Computed values

NpCdRbTe3 [P2_1/m] was studied in r²SCAN+rVV10, where its VB effective density of states at room temperature equals 1.1e+20 per cm³, its splitting between the top valence band and the next same-spin band equals 0.00 eV and its depth of the opposite-spin valence-band top below the VBM equals 0.95 eV.
AuEuP [P6_3/mmc] was studied in r2SCAN, where its Fermi-level density of states equals 0.23 per eV per atom.
CuNiSc2C [P4/mmm] was studied in r2SCAN, where its PDOS(EF) of scandium 3d orbitals per eV per atom of Sc equals 0.67, its PDOS(EF) of nickel 3d orbitals per eV per atom of Ni equals 0.72, its PDOS(EF) of copper 3d orbitals per eV per atom of Cu equals 0.054 and its PDOS(EF) of carbon 2p orbitals per eV per atom of C equals 0.30.
Within r²SCAN+rVV10, Ga2MgTe4 [I-4] is found to have a formation enthalpy of -0.6 eV/atom.
a hexagonal Cr2AlC(0001)/tetragonal SnF4(001) junction was studied in r²SCAN+rVV10, where its shortest nearest-neighbor distance across the interface equals 1.69 Å and its interface dipole Δ equals -2.50 eV.
Tungsten on the vanadium site in VTa5CN5 [P3m1] (sublattice concentration 1/4) was studied in HISS, where its DOS within ~0.4 eV of EF equals 0.167 states/eV per atom.
C12H32S2Si4 [P-1] was studied in r²SCAN+rVV10, where its effective mass mn* for electrons 9° away from [01−1] equals 1.1 m_e, its electron effective mass at 26° from the normal to the ac plane equals 1.6 m_e and its me* at 15° from a equals 2.2 m_e.
A native oxygen interstitial adjacent to zirconium on the hafnium site in baddeleyite-type hafnium dioxide was studied in r2SCAN, where its (+2/0) transition level above the valence band equals 0.14 eV and its (0/−2) transition level above the valence band equals 1.64 eV.